Simulation summary

When InGa₅Sb₆ (P3m1) is calculated with revPBE0, the conventional cell volume (12 atoms) is 363.5 Å³.

We ran r2SCAN+rVV10 on K₂Mo₄O₁₃ (P1̄) and found that its volume of the conventional unit cell (Z = 2) is 548.3 Å³.

When PdGa₂Br₈ (C2/m) is calculated with r2SCAN+rVV10, the unit cell volume (22 atoms) is 681.6 Å³.

We ran r2SCAN+rVV10 on La₂SiN₂S₂ (P2₁) and found that its unit cell volume (Z = 2) is 271.2 Å³.

When Ta3MoC4 (Pmmm) is calculated with r2SCAN+SOC, the cell volume V (8 atoms) is 87.42 Å³.

When HfPd₅ (Cmmm) is calculated with hybrid DFT (HSE06), the unit cell volume (12 atoms) is 187.2 Å³.

We ran r2SCAN+rVV10 on GeSiO4 (Cmmm) and found that its unit cell volume is 101.8 Å³ and its number of formula units Z is 2.

We ran hybrid DFT (HSE06) on CaOs₂Al₃ (P4/mmm) and found that its cell volume (Z = 1) is 99.08 Å³ and its volume per atom is 16.51 Å³.

When Zr3AlC (Pm-3m) is calculated with optB88-vdW, the unit cell volume is 93.15 Å³, the number of atoms in the cell is 5 and the volume per atom is 18.63 Å³.

We ran DFT (r2SCAN) on HfFe₄Co (F4̄3m) and found that its conventional cell volume is 316.8 Å³, its number of formula units Z is 4 and its volume per atom is 13.20 Å³.

We ran hybrid DFT (HSE06) on Cs₂SnBrCl₃I₂ (Cm) and found that its cell volume (36 atoms) is 1434 Å³.

When CoPd₃In₂Se₆ (P3̄m1) is calculated with DFT (r2SCAN), the volume of the conventional unit cell (Z = 1) is 246.0 Å³ and the volume per atom is 20.50 Å³.